According to r2SCAN+rVV10, La4PTe2Se (P2/m) has a theoretical band gap of 0.00 eV.
According to the study of a defect (r2SCAN, against HSE06's band edges), a vanadium atom occupying a Si lattice site in wurtzite SiC has a defect formation energy at mid-gap under the most favorable growth conditions of 2.60 eV.
At the r2SCAN+rVV10 with HSE06 band edges level, the calcium fluoride (111) [Fm-3m]/tungsten diselenide (0001) [P63/mmc] heterojunction shows a valence band offset Ev(CaF2) − Ev(WSe2) of -4.45 eV and a conduction band offset Ec(CaF2) − Ec(WSe2) of 3.62 eV.
According to r2SCAN+rVV10, melt-quenched amorphous P5Se51S44 (remark: a learned potential made the glass) has an ion-clamped dielectric constant of 5.88 and a zero-frequency dielectric constant of 7.29.